First-principles data

LiMnIn₄Se₈ (lithium manganese indium selenide) in No. 160 by r2SCAN+rVV10 => magnetic moment at the Mn site 3.97 Bohr magnetons